r²SCAN+U gives brownmillerite-type Fe$_{2}$Sr$_{2}$O$_{5}$ (Ima2, #46) a specific heat capacity at constant volume c$_{V}$ (T = 298 K) of 0.500 kJ/(kg K).
DFT-r2SCAN gives Nowotny–Juza ZnLiP a specific heat capacity at constant volume c$_{V}$ (T = 298 K) of 0.628 kJ/(kg K).
DFT-r2SCAN predicts that CdSiP$_{2}$ (I$\bar{4}$2d, #122) has a specific heat capacity at constant volume c$_{V}$ (T = 298 K) of 0.419 kJ/(kg K).
r²SCAN+U gives Mg2MoO4 (P4122) a specific heat capacity at constant volume c$_{V}$ (T = 298 K) of 0.618 kJ/(kg K).
r²SCAN+rVV10 predicts that NdTlSe$_{2}$ (R$\bar{3}$m, #166) has a specific heat capacity at constant volume c$_{V}$ (T = 298 K) of 0.193 kJ/(kg K).
DFT-r2SCAN gives Ca$_{2}$Se$_{3}$O$_{8}$ (P$\bar{1}$, #2) a specific heat capacity at constant volume c$_{V}$ (T = 298 K) of 0.562 kJ/(kg K).
r²SCAN+U predicts that Mn$_{15}$O$_{20}$Br$_{6}$ (Fm$\bar{3}$m, #225) has a specific heat capacity at constant volume c$_{V}$ (T = 298 K) of 0.491 kJ/(kg K).
DFT-r2SCAN gives Cd2OS (Cm) a specific heat capacity at constant volume c$_{V}$ (T = 298 K) of 0.327 kJ/(kg K).